Within DFT (r2SCAN), Bi_{Ge} (site 3 of 3) in ordered Ge₁.₅Si₁.₅N₄ (Pm, monoclinic) (1 in 6) is found to have a total spin magnetic moment of the cell of 1 Bohr magnetons and a max. atomic spin moment ms of 0.216 Bohr magnetons. Within DFT (PBE), Hg_{Na} (site 2 of 2) in ordered NaTa₀.₅Nb₀.₅O₃ (C2, monoclinic) (25% Hg) is found to have a total spin magnetic moment of the cell of 1 Bohr magnetons and a max. atomic spin moment ms of 0.327 Bohr magnetons. Sb_{Se} in a sheet of ordered AlTe₀.₅Se₀.₅ (1 in 9) was studied in DFT (PBEsol), where its total spin magnetic moment of the cell equals 1 Bohr magnetons and its max. atomic spin moment ms equals 0.190 Bohr magnetons. V_{Al}[0] in galaxite (MnAl₂O₄) (28-atom cell) was studied in DFT (PBEsol) (remark: doubtful), where its total spin magnetic moment of the cell equals 0.000 Bohr magnetons and its max. atomic spin moment ms equals 3.793 Bohr magnetons. Within PBE+D3(BJ), Cl_{S} (site 3 of 3) in Hf₂ZrS₃Se₃ (P3m1, trigonal) (1 in 12) (remark: doubtful) is found to have a total spin magnetic moment of the cell of 0.273 Bohr magnetons and a max. atomic spin moment ms of 0.042 Bohr magnetons. P_{Ge} (site 3 of 5) in ordered Si₀.₃₇₅Ge₀.₆₂₅ (P3m1, trigonal) (20% P) was studied in hybrid DFT (HSE06) (remark: doubtful), where its total spin magnetic moment of the cell equals 0.250 Bohr magnetons and its max. atomic spin moment ms equals 0.050 Bohr magnetons. Within AM05, V_{Ga}[0] in GaAl₂PAs₂ (P3m1, trigonal) (24-atom cell) (remark: doubtful: the moment doesn't fit the electron count, so bands are partly filled on this k-mesh) is found to have a total spin magnetic moment of the cell of 0.519 Bohr magnetons and a max. atomic spin moment ms of 0.067 Bohr magnetons. Within TPSS, N substituting for O (site 2 of 8) in CdZnO2 (P3m1) (12.5% N) (remark: doubtful: the moment doesn't fit the electron count, so bands are partly filled on this k-mesh) is found to have a total spin magnetic moment of the cell of 0.745 Bohr magnetons and a max. atomic spin moment ms of 0.422 Bohr magnetons. Pb substituting for Ga in In3GaAlN5 (R3m) (1 in 4) was studied in PBE+D3 (remark: doubtful: the moment doesn't fit the electron count, so bands are partly filled on this k-mesh), where its total spin magnetic moment of the cell equals 0.556 Bohr magnetons and its max. atomic spin moment ms equals 0.118 Bohr magnetons.